Calculated properties

Ba2Ti11O24 in P-1; DFT-HSE06; conventional cell volume (37 atoms): 443.6 Å³